First-principles data

Crystal	Space group	Case	Method	Remark	Result	experiment
BaSrCa2In2	P-3m1, No. 164	-	r²SCAN	-	energy above hull (E_hull) 59 meV per atom; cohesive energy per atom 2.53 eV/atom; Fermi-level density of states 0.77 per eV per atom; bare electronic specific heat coefficient γ 10.80 mJ/(mol K²); theoretical density 3.98 g/cm3	-
K3Cr11S18	C2/m, No. 12	-	r²SCAN	-	C_v(50 K) 118 J/(mol K); C_v(100 K) 352 J/(mol K); C_v(200 K) 618 J/(mol K); C_v(298 K) 707 J/(mol K); C_v(600 K) 774 J/(mol K); C_v(1000 K) 790 J/(mol K)	-
La2GaN3	C2/c, No. 15	-	r²SCAN	-	C_v(50 K) 27.6 J/(mol K); C_v(100 K) 64.8 J/(mol K); C_v(200 K) 106.2 J/(mol K); C_v(298 K) 124.8 J/(mol K); C_v(600 K) 142.2 J/(mol K); C_v(1000 K) 147.0 J/(mol K)	-
Al4N3P	Cm, No. 8	-	r²SCAN	-	softest optical mode frequency at q = 0 (negative if unstable) 160.6 cm-1; average linear thermal expansion coefficient at room temperature 3.845 10⁻⁶/K; Grüneisen parameter at room temperature 0.810; heat capacity at constant pressure (300 K) 137.20 J/(mol K); entropy at 298.15 K 105.92 J/(mol K)	-
EuAl2	Fd-3m	-	r²SCAN	-	energy above hull (E_hull) 0.0 meV per atom; cohesive energy per atom 3.56 eV/atom; Fermi-level density of states 0.75 per eV per atom; bare electronic specific heat coefficient γ 5.31 mJ/(mol K²); theoretical density 5.26 g/cm3	density = 5.098 g/cm³ (X-ray density)
HfTiCu2Sn4	P4mm, No. 99	-	r²SCAN	-	energy above hull (E_hull) 51 meV per atom; cohesive energy per atom 4.14 eV/atom; Fermi-level density of states 0.56 per eV per atom; bare electronic specific heat coefficient γ 10.56 mJ/(mol K²); theoretical density 8.96 g/cm3; E_form (SOC) -0.153 eV/atom	-
CaCoSi2	P21/m, No. 11	-	r²SCAN	-	energy above hull (E_hull) 17 meV per atom; cohesive energy per atom 4.56 eV/atom; Fermi-level density of states 0.31 per eV per atom; bare electronic specific heat coefficient γ 2.96 mJ/(mol K²); theoretical density 3.93 g/cm3	-
Ca2SnBi4	I4/mmm, No. 139	-	r2SCAN+rVV10	-	energy above hull (E_hull) 81 meV per atom; cohesive energy per atom 3.05 eV/atom; Fermi-level density of states 0.45 per eV per atom; bare electronic specific heat coefficient γ 7.35 mJ/(mol K²); theoretical density 7.75 g/cm3; E_form (SOC) -0.461 eV/atom	-
ScTi2RuN	I4/mcm	-	PBEsol+DMFT	-	electronic specific-heat coefficient γ 15.050 mJ/(mol K²)	-
NiMgAs	F-43m, No. 216	-	PBEsol+DMFT	-	electronic specific-heat coefficient γ 4.644 mJ/(mol K²)	-
amorphous Si71P18Li11 oxide	-	-	r2SCAN+rVV10	a learned potential made the glass	S_vib(300 K) 1.73 k_B per atom; zero-point energy 104 meV per atom	-
La3Ta2N6	I4/mmm, No. 139	-	r²SCAN	-	specific heat capacity at room temperature 0.265 J/(g K); electronic part of the specific heat 1 J/(mol K)	-
Sc2Cu3	Fdd2	-	r²SCAN	-	energy above hull (E_hull) 58 meV per atom; cohesive energy per atom 4.14 eV/atom; Fermi-level density of states 0.78 per eV per atom; bare electronic specific heat coefficient γ 9.25 mJ/(mol K²); theoretical density 5.77 g/cm3	-
YMg5Ni2	Immm, No. 71	-	r²SCAN	-	energy above hull (E_hull) 68 meV per atom; cohesive energy per atom 2.84 eV/atom; Fermi-level density of states 0.54 per eV per atom; bare electronic specific heat coefficient γ 10.24 mJ/(mol K²); theoretical density 3.45 g/cm3	-
Y5Mg4Hf	P4/mmm	-	r²SCAN	-	energy above hull (E_hull) 62 meV per atom; cohesive energy per atom 3.41 eV/atom; Fermi-level density of states 0.83 per eV per atom; bare electronic specific heat coefficient γ 19.6 mJ/(mol K²); theoretical density 4.34 g/cm3; E_form (SOC) -0.029 eV/atom	-
La6CoBi2	Amm2, No. 38	-	r2SCAN+rVV10	-	energy above hull (E_hull) 58 meV per atom; cohesive energy per atom 4.52 eV/atom; Fermi-level density of states 0.62 per eV per atom; bare electronic specific heat coefficient γ 13.14 mJ/(mol K²); theoretical density 7.57 g/cm3; E_form (SOC) -0.571 eV/atom	-
BaMg2V2O8	R-3, No. 148	-	r²SCAN	-	vib. entropy (50 K) 17 J/(mol K); vib. entropy (100 K) 61 J/(mol K); vib. entropy (200 K) 161 J/(mol K); vib. entropy (298 K) 246 J/(mol K); vib. entropy (600 K) 434 J/(mol K); vib. entropy (1000 K) 590 J/(mol K)	-
Y3RhSn3	C2/m, No. 12	-	r²SCAN	-	energy above hull (E_hull) 13 meV per atom; cohesive energy per atom 4.82 eV/atom; Fermi-level density of states 0.58 per eV per atom; bare electronic specific heat coefficient γ 9.59 mJ/(mol K²); theoretical density 6.88 g/cm3; E_form (SOC) -0.883 eV/atom	-
Sr2YZrO6	P21/c, No. 14	-	r²SCAN	-	energy above hull (E_hull) 108 meV per atom; cohesive energy per atom 6.32 eV/atom; Fermi-level density of states 0.66 per eV per atom; bare electronic specific heat coefficient γ 15.4 mJ/(mol K²); theoretical density 5.06 g/cm3	-
MgIrBi	F-43m	-	r²SCAN	-	energy above hull (E_hull) 79 meV per atom; cohesive energy per atom 3.90 eV/atom; Fermi-level density of states 0.65 per eV per atom; bare electronic specific heat coefficient γ 4.59 mJ/(mol K²); theoretical density 10.81 g/cm3; E_form (SOC) -0.115 eV/atom	-
CrSb7As24Te48	Cm	-	a learned potential, harmonic, on a structure that the potential relaxed and DFT didn't	-	MLIP ratio of the top to the bottom of the first phonon gap (1 if gapless) 1.06; ZPE (MLIP) 19.9 meV per atom; vibrational entropy at 298 K by a learned potential 3608 J/(mol K)	-
CoPt	Pmma, No. 51	pressurized to 20 GPa	PBEsol+DMFT	-	electronic specific-heat coefficient γ 30.04 mJ/(mol K²)	-
SrPtAuAl5	Imm2, No. 44	-	r²SCAN	-	energy above hull (E_hull) 13 meV per atom; cohesive energy per atom 4.30 eV/atom; Fermi-level density of states 0.24 per eV per atom; bare electronic specific heat coefficient γ 4.64 mJ/(mol K²); theoretical density 6.63 g/cm3; E_form (SOC) -0.706 eV/atom	-
amorphous Zr59B25Ti16	-	-	r²SCAN	a learned potential made the glass	S_vib(300 K) 3.57 k_B per atom; zero-point energy 43.6 meV per atom	-
Ho2Co3Ga9	Cmcm, No. 63	-	r²SCAN	-	energy above hull (E_hull) 0.0 meV per atom; Fermi-level density of states 0.35 per eV per atom; bare electronic specific heat coefficient γ 11.6 mJ/(mol K²); theoretical density 8.82 g/cm3	-
NbNiGe	Pnma, No. 62	-	PBEsol+DMFT	-	electronic specific-heat coefficient γ 4.800 mJ/(mol K²)	-
Rh3Te8	R-3, No. 148	-	r2SCAN+rVV10	-	energy above hull (E_hull) 0.0 meV per atom; cohesive energy per atom 3.82 eV/atom; Fermi-level density of states 0.30 per eV per atom; bare electronic specific heat coefficient γ 7.8 mJ/(mol K²); theoretical density 8.19 g/cm3; E_form (SOC) -0.403 eV/atom	-
Ag5HgSbO6	P-31c, No. 163	-	r²SCAN	-	energy above hull (E_hull) 0.0 meV per atom; cohesive energy per atom 3.24 eV/atom; Fermi-level density of states 0.03 per eV per atom; bare electronic specific heat coefficient γ 0.9 mJ/(mol K²); theoretical density 8.44 g/cm3; E_form (SOC) -0.589 eV/atom	-
Bi4V2O11	P-1, No. 2	-	r²SCAN	-	C_v(50 K) 95 J/(mol K); C_v(100 K) 184 J/(mol K); C_v(200 K) 287 J/(mol K); C_v(298 K) 340 J/(mol K); C_v(600 K) 396 J/(mol K); C_v(1000 K) 413 J/(mol K)	-
Y3PdZn2	P-3m1, No. 164	-	PBEsol+DMFT	-	electronic specific-heat coefficient γ 7.278 mJ/(mol K²)	-
Ti3Cu4Ge4	Immm, No. 71	-	r²SCAN	-	energy above hull (E_hull) 68 meV per atom; cohesive energy per atom 4.43 eV/atom; Fermi-level density of states 0.37 per eV per atom; bare electronic specific heat coefficient γ 9.7 mJ/(mol K²); theoretical density 7.16 g/cm3	-
V5Rh6Ge	Immm, No. 71	-	r²SCAN	-	energy above hull (E_hull) 0.0 meV per atom; cohesive energy per atom 5.48 eV/atom; Fermi-level density of states 0.34 per eV per atom; bare electronic specific heat coefficient γ 9.6 mJ/(mol K²); theoretical density 9.61 g/cm3	-